Calculated properties

- Fr2PuCl6 (P-3m1): r2SCAN+rVV10 shifted to the HSE06 gap ordinary-ray index of refraction at a wavelength of 589 nm 1.81, nc(589 nm) 1.82
- rhombohedral germanium telluride (11-20)/ScNiBi(110) interface: r2SCAN+rVV10 with HSE06 band edges CBM of GeTe relative to ScNiBi 0.08 eV
- ordered Mg0.75Cd0.25S (P-43m): DD-r2SCANH with spin-orbit coupling theoretical Eg 4.77 eV
- Mo0.75Nb2.25B2 (P4/mbm), configurationally random alloy: r2SCAN heat of mixing -21.6 meV atom⁻¹, Ω (regular solution model) -0.192 eV per shared site, volumetric mass density 8.15 g/cm3, relative volume of mixing ΔV_mix/V_Vegard -0.1 %
- Hf2CoCu (Fm-3m): r2SCAN D(EF) 0.54 per eV per atom
- C12H16CaK2N12O16 (C2/m): HSE06 theoretical Eg 6.19 eV
- film of Pd3S(001) on cobalt disilicide (110): r2SCAN+rVV10 work per unit area to separate the interface into two free surfaces 3.04 J/m^2, shortest interfacial contact distance 2.34 angstrom
- Ba5B4O10F2 (C2/c), valence-band holes: r2SCAN + spin-orbit coupling (remark: The holes are so heavy that they may hop rather than move in bands, which the calculation assumes) maximum power factor divided by relaxation time at room temperature 4.6 ×10¹⁰ W/(m K² s), maximum power factor divided by relaxation time at 600 K 5.2 ×10¹⁰ W/(m K² s), maximum power factor divided by relaxation time at 900 K 5.1 ×10¹⁰ W/(m K² s)
- PbCdF6 (R-3), ion: F, by: vacancy, directions: 1: a search for hops corrected in HSE06 (with a learned potential, which alone relaxed some or all structures) (remark: here with no correction for the supercell's size) Em(V_F) along the lowest-barrier path (HSE06) 0.45 eV
- MgGa2GeSb4 (I-42m), temperature: 600, bands: hse06, carriers: electrons, doping: 19: strained cells' levels (r2SCAN, without spin-orbit coupling) electron DP constant 5.7 eV
- FeSnF4 (P21/c): r2SCAN+U formation energy -2.38 eV per atom
- rhombohedral lanthanum gallium oxide (R-3c): PBEsol electron effective mass 0.50 m₀
- tin(II) sulfate (P2_1/c): r2SCAN energy above the ground-state hull 45 meV atom⁻¹, cohesive energy per atom 4.39 eV per atom, volumetric mass density 3.92 g/cm3, ΔHf (incl. SOC) -1.459 eV per atom [measured: SnSO4 (Pnma): formation enthalpy = -887 kJ/mol (298.15 K); SnSO4 (orthorhombic, Pnma): density = 4.15 g/cm³ (298 K)]
- MgMn2Fe2(PO4)4 (P1): r2SCAN+U occupation n_3d per Mn atom 5.0, DOS-weighted average of E − E_VBM over occupied Mn 3d states -3.45 eV, occupation n_3d per Fe atom 5.9, DOS-weighted average of E − E_VBM over occupied Fe 3d states -5.28 eV, occupation n_3p per P atom 1.0, DOS-weighted average of E − E_VBM over occupied P 3p states -6.78 eV
- Ti6In2O (100) (C2/m), top layer TiIn, then 2 Ti: r2SCAN electron work function 4.31 eV
- KHC3O2 (P2_1/c): r2SCAN shifted to the HSE06 gap E_onset (direct absorption, α = 1/μm) 2.78 eV, theoretical energy difference ΔE (absorption onset minus band gap) 0.03 eV, E_onset (direct absorption, α = 10/μm) 2.82 eV, 589 nm absorption coefficient due to k-conserving transitions 0.00 per μm, ideal solar conversion efficiency of a 0.5 micron thick PV cell without phonon-assisted absorption 5.9 %